When a Dy(10-10)/Ag2SO4(111) stack is calculated with r2SCAN+rVV10 (remark: this method failed a lab check: work of separation), the ideal work of separation is 3.27 J/m2. We ran r2SCAN+rVV10 on Pm-3m YPt3(100) on Fm-3m ThSe(100) and found that its ideal work of separation is 3.82 J/m2, its minimum interfacial distance is 2.87 Å and its contact potential difference V_CPD is 2.65 eV. When P42/mnm MoO2(100) on Fd-3m LaRh2(111) is calculated with r2SCAN+rVV10, the ideal work of separation is 2.44 J/m2, the minimum interfacial distance is 2.12 Å and the contact potential difference V_CPD is 3.21 eV. We ran r2SCAN+rVV10 on a BaGeF6(11-20)/CsN3(110) stack and found that its ideal work of separation is 0.122 J/m2, its minimum interfacial distance is 3.16 Å and its interface dipole potential step ΔV is 0.175 eV. When Mo(110)/MoO2(100) is calculated with r2SCAN+rVV10, the ideal work of separation is 2.74 J/m2, the W_adh (upper limit 2 × metal surface energy) is 2.74 J/m2, the contact angle is 101 degrees and the equilibrium interface separation d_eq is 1.51 Å. When a Dy(10-10)/NbP(103) stack is calculated with r2SCAN+rVV10, the ideal work of separation is 3.20 J/m2, the minimum interfacial distance is 2.69 Å and the contact potential difference V_CPD is -1.51 eV. When a WS2(0001)/CaMg2As2(0001) stack is calculated with r2SCAN+rVV10, the ideal work of separation is 0.414 J/m2, the minimum interfacial distance is 2.81 Å and the interface dipole potential step ΔV is 0.660 eV. We ran r2SCAN+rVV10 on a WN(0001)/TaRu(101) stack and found that its ideal work of separation is 5.99 J/m2, its minimum interfacial distance is 2.45 Å and its contact potential difference V_CPD is 0.656 eV. We ran r2SCAN+rVV10 on a SrTiO3(100)/OsAl2(001) stack and found that its ideal work of separation is 2.38 J/m2, its minimum interfacial distance is 1.81 Å and its interface dipole potential step ΔV is 0.35 eV. When a SrZn2As2(10-11)/ScAlN2(110) [wurtzite (10-10)] stack is calculated with r2SCAN+rVV10, the ideal work of separation is 1.19 J/m2, the minimum interfacial distance is 1.94 Å and the interface dipole potential step ΔV is 0.771 eV. We ran r2SCAN+rVV10 on a Lu(10-10)/SrTiO3(100) stack (remark: this method failed a lab check: work of separation) and found that its ideal work of separation is 3.04 J/m2. When a LiTaO3(11-20)/ZrSe3(001) stack is calculated with r2SCAN+rVV10, the ideal work of separation is 0.316 J/m2, the minimum interfacial distance is 2.98 Å and the interface dipole potential step ΔV is 0.687 eV.